Sn2La5Sb (space group #140) by r²SCAN → μ_Sn -0.06 μ_B, μ_Sb -0.04 μ_B
CdSe(000-1) contacted by Nb by r²SCAN → interfacial energy 0.0644 J/m^2
film of K2SnCl6(100) on Ba4As2O(001) by r2SCAN+rVV10 → work of separation (WoS) 0.93 J/m^2, minimum interfacial distance 2.98 angstrom, interface dipole potential -0.14 eV
TaMgLaSrO6 (space group #7), strontium vacancy (V(Sr)), in the growth that favours it most by r2SCAN with HSE06 band edges → formation energy (EF = Eg/2) 0.45 eV
Ac2SeTeH2 (space group #164), on the lattice of Ac2SeTeF2 by HSE06 → bulk modulus K 50 GPa
TaNiGe (space group Pnma), Ge 3d core level, reference: germanium, in space group 227 by r²SCAN → binding energy relative to the Fermi level 28.53 eV, XPS binding energy shift -0.83 eV, core-level shift excluding final-state screening -0.60 eV, final-state contribution to the CLS -0.23 eV
Pu3Br7F (space group #8) by r2SCAN+rVV10 → g(EF) 0.72 per eV per atom
Al3CuEr3Ge2 (space group #189) by r²SCAN → heat of formation -0.73 eV per atom
Y2PdTe (space group R3m) by r2SCAN+rVV10 → mean Bader basin volume V_Bader of Y 16.9 Å^3, mean Bader basin volume V_Bader of Pd 33.6 Å^3, mean Bader basin volume V_Bader of Te 40.7 Å^3
Li2Rb2SiO4 (space group #2), silicon-on-lithium antisite defect (Si(Li)), site 2i at 0.43 0.19 0.44 by r2SCAN with HSE06 band edges (remark: further charges may be stable) → photoluminescence linewidth at 300 K for recombination of a conduction-band electron with the defect in charge state +3 0.79 eV
InSiS3 (space group #12), substitutional fluorine on the sulfur site (F(S)), site 4i at 0.31 0 0.11 by r2SCAN+rVV10 with HSE06 band edges → no. of unpaired electrons for defect charge +1 0.00, no. of unpaired electrons for defect charge 0 1, no. of unpaired electrons for defect charge -1 0.00
GaNi7 (space group #225) by r²SCAN → heat of formation -0.12 eV per atom